Calculated properties

R-3c LaAlO3(01-12), distorted by relaxation, on monolayer WS2 by r2SCAN+rVV10 (remark: an idealized interface; this method failed its lab check) -> inverse interface capacitance with frozen ions 7.8 m²/F, added equivalent oxide thickness with frozen ions 2.7 Å
ThHg3 (P63/mmc) by r2SCAN -> interband ε2 (0.5 eV) 75, interband ε2 (0.75 eV) 72, interband ε2 (1 eV) 57, interband ε2 (1.25 eV) 36, interband ε2 (1.5 eV) 26, interband ε2 (2 eV) 12
TiZr3SSe7 (P3m1) by rVV10 (remark: doubtful: the gap is so narrow that the bands may be crossed or inverted) -> calculated band gap 0.04 eV
V2CrPd (P4/mmm) by r2SCAN -> plasma frequency 3.86 eV, rms Fermi velocity 2.93 ×10⁵ m/s, resistivity times mean free path 12.1 ×10⁻¹⁶ Ω m², lowest plasma frequency 3.03 eV, highest plasma frequency 4.22 eV, resistivity times mean free path along best axis 10.9 ×10⁻¹⁶ Ω m²
AgNiSn (F-43m) by PBEsol -> volume 17.8 Å³/atom
DyCo2Ge2 (I4/mmm) by r2SCAN -> states at the Fermi level 0.49 per eV per atom
BaZnO2 (Cmcm), under 5 GPa pressure by PBEsol -> calculated smallest direct gap 2.424 eV
AgCu2O4 (I41/a) by r2SCAN -> states at the Fermi level per eV per atom of its element (Ag 4d) 0.62, states at the Fermi level per eV per atom of its element (Cu 3d) 0.29, states at the Fermi level per eV per atom of its element (O 2p) 0.42
Ta2FePtSn2 (I-42d), electrons by r2SCAN with spin–orbit coupling (remark: The undoped crystal's own electrons and holes change the coefficient by 10 μV/K or more up to 10¹⁸ per cm³ at 900 K, and the second set's often at heavier doping and lower temperature too. Those values hang on the gap, and on giving electrons and holes the same relaxation time. HSE06 gives these bands a gap of 1.33 eV) -> Seebeck coefficient at 600 K (doping 1e+18 per cm³) -575 μV/K, Seebeck coefficient at 600 K (doping 1e+19 per cm³) -379 μV/K, Seebeck coefficient at 600 K (doping 1e+20 per cm³) -194 μV/K, Seebeck coefficient at 600 K (doping 1e+21 per cm³) -78 μV/K
W3MoTe6Se2 (P-6m2), at 300 K by r2SCAN+rVV10 -> frequency below which heat is carried (50%) 54 cm-1, frequency below which heat is carried (90%) 93 cm-1
LaIr2Zn4 (P42/mnm) by r2SCAN -> resistivity times mean free path along worst axis 19.6 ×10⁻¹⁶ Ω m²
HgO (P3221), +2.4% uniaxial strain along [0001], other dimensions held by LDA -> lowest optical phonon at the zone centre (negative if imaginary) 35.43 cm⁻¹
PtO2 (010) [Pnnm] deposited on Y2MoO6 (010) [C2/c] by r2SCAN+rVV10 -> work of separation 2.58 J/m², shortest distance across 1.95 Å, interface dipole 2.06 eV
Ge2Sb2Se5 (P-3m1) by r2SCAN with spin–orbit coupling (remark: The undoped crystal's own electrons and holes change the coefficient by 10 μV/K or more up to 10¹⁸ per cm³ at 600 K and up to 10¹⁹ at 900 K, and the second set's often at heavier doping and lower temperature too. Those values hang on the gap, and on giving electrons and holes the same relaxation time. r2SCAN usually makes a gap too narrow. HSE06 gives these bands a gap of 0.38 eV) -> undoped Seebeck coefficient with scattering by density of states (900 K) -27 μV/K
Rh6Zn5In (Immm) by r2SCAN -> bulk modulus 191 GPa
Rb2HgZnF6 (Fm-3m) by r2SCAN -> mean Bader charge (Rb) 0.91 e, mean Bader charge (Hg) 1.31 e, mean Bader charge (Zn) 1.52 e, mean Bader charge (F) -0.78 e
ZnAl2(SeO3)4 (Pc) by r2SCAN -> electrons per atom (filled shells, Zn 3d) 9.9, band centre from the valence band top (filled shells, Zn 3d) -4.75 eV, electrons per atom (filled shells, Al 3p) 0.8, band centre from the valence band top (filled shells, Al 3p) -5.11 eV, electrons per atom (filled shells, Se 4p) 2.1, band centre from the valence band top (filled shells, Se 4p) -5.08 eV
Hf2GeN (P63/mmc) by PET-OMat-S (machine-learned potential) -> lowest optical phonon at the zone centre (negative if imaginary) 59.36 cm⁻¹
body-centered tetragonal In by BEEF-vdW (remark: in the listed cell's axes, as a mean over any domains of the calculated Fm-3m structure) -> elastic constant C11 36.3 GPa, elastic constant C12 23.9 GPa, elastic constant C13 29.2 GPa, elastic constant C33 31.0 GPa, elastic constant C44 6.2 GPa, elastic constant C66 0.9 GPa [lab value: C11 = 44.5 GPa (single crystal, 293 K), C12 = 40.1 GPa (body-centered tetragonal, single crystal, 298 K, adiabatic), C13 = 41 GPa (tetragonal, In type), C33 = 44.4 GPa (single crystal, 293 K), C44 = 6.52 GPa (tetragonal, single crystal), C66 = 12.2 GPa (tetragonal, single crystal, 300 K, adiabatic)]
Y3Ru2Zn9 (Immm) by r2SCAN -> colour CIELAB (L*) 83, colour CIELAB (a*) 1, colour CIELAB (b*) 9, colour CIELAB (C*) 9
TaC (P-62m) by PBEsol -> density of states within about 0.2 eV of the Fermi level 0.603 states/eV per atom
SrOsO3 (C2/m) by PBEsol -> elastic Debye temperature 322.1 K
La4Al2O (I4/mmm) by r2SCAN -> bulk modulus 54 GPa
Ni4Au3 (I4/mmm), (100) surface, 4.1 Å film by PBEsol+SOC -> work function 4.77 eV
RaNiH4 (Cmcm) by r2SCAN -> resistivity times mean free path along worst axis 403 ×10⁻¹⁶ Ω m²
Al5PBi2Sb2 (R3m), (0001) in-plane biaxial strain of +0.8% by r2SCAN -> lowest optical phonon at the zone centre (negative if imaginary) 31.04 cm⁻¹
Ti2Ni3Pd3 (P63/mmc) by r2SCAN -> volume 13.2 Å³/atom
CaAl2As2 (R-3m), lattice fixed to that of CaIn2As2 by r2SCAN0 -> calculated smallest direct gap 1.395 eV
Cr2FeGaN (P4/mmm), +2.4% biaxial strain in the (001) plane by PBEsol -> strain normal to the (001) plane -1.315 %
antifluorite Na2S (Fm-3m), electrons by r2SCAN with spin–orbit coupling -> Seebeck coefficient at 300 K (doping 1e+18 per cm³) -345 μV/K, Seebeck coefficient at 300 K (doping 1e+19 per cm³) -161 μV/K, Seebeck coefficient at 300 K (doping 1e+20 per cm³) -45 μV/K
Ti9Cd3CN2 (P-3m1) by r2SCAN -> volume 14.7 Å³/atom
LaCoF5 (C2/c) by r2SCAN+U -> volume 16.4 Å³/atom